DFT results

| crystal | space group | method | remark | result |
|---|---|---|---|---|
| In3Al2N3P2 | Cm, no. 8 | PET-OMat-S (machine-learned potential) | - | shear modulus (Hill average) 50.35 GPa; Young's modulus (Hill average) 129.5 GPa; Poisson's ratio (Hill average) 0.286; Vickers hardness (empirical estimate) 7.602 GPa; longitudinal speed of sound in a polycrystal 5.875 km/s; transverse speed of sound in a polycrystal 3.215 km/s |
| Mo4Ag | I4/m, no. 87 | PET-OMat-S (machine-learned potential) | - | shear modulus (Hill average) 65.04 GPa; Young's modulus (Hill average) 176.0 GPa; elastic constant C11 275.5 GPa; elastic constant C12 141.0 GPa; elastic constant C13 163.0 GPa; elastic constant C33 326.4 GPa |
| BeZnSnSiP4 | I-4, no. 82 | PET-MAD-S 1.6 (machine-learned potential) | - | shear modulus (Hill average) 50.56 GPa; Young's modulus (Hill average) 124.9 GPa; elastic constant C11 123.9 GPa; elastic constant C12 53.60 GPa; elastic constant C13 55.93 GPa; elastic constant C33 128.7 GPa |
| CaInCl6 | Fm-3m | PET-MAD-S 1.6 (machine-learned potential) | - | shear modulus (Hill average) 12.06 GPa; Young's modulus (Hill average) 31.48 GPa; elastic constant C11 70.54 GPa; elastic constant C12 5.07 GPa; elastic constant C44 5.23 GPa; Poisson's ratio (Hill average) 0.305 |
| Sc6NiPd2Zn3 | Cmmm, no. 65 | MACE-MPA-0 (machine-learned potential) | - | shear modulus (Hill average) 39.61 GPa; Young's modulus (Hill average) 101.4 GPa; highest zone-centre vibration of the computed cell 195.8 cm⁻¹; energy of mixing from Sc2PdZn and Sc2NiZn in the P4/mmm structure 4.200 meV/atom; Poisson's ratio (Hill average) 0.280; longitudinal speed of sound in a polycrystal 4.789 km/s |
| Ca2Pt2Zn | Immm | MACE-MPA-0 (machine-learned potential) | - | shear modulus (Hill average) 33.58 GPa; Young's modulus (Hill average) 86.95 GPa; Poisson's ratio (Hill average) 0.295; longitudinal speed of sound in a polycrystal 3.727 km/s; transverse speed of sound in a polycrystal 2.011 km/s; elastic Debye temperature 240.6 K |
| Ir3Si2 | P-3m1, no. 164 | PET-OMAD-S (machine-learned potential) | - | shear modulus (Hill average) 95.96 GPa; Young's modulus (Hill average) 254.3 GPa; elastic constant C11 393.7 GPa; elastic constant C12 184.3 GPa; elastic constant C13 192.4 GPa; elastic constant C33 284.4 GPa |
| CaZrN2 | I-42d, no. 122 | r²SCAN | doubtful: the cell is unstable against strain in DFT | shear modulus (Hill average) 24.32 GPa; Young's modulus (Hill average) 65.59 GPa; elastic constant C11 206.7 GPa; elastic constant C12 72.76 GPa; elastic constant C13 95.80 GPa; elastic constant C33 69.72 GPa |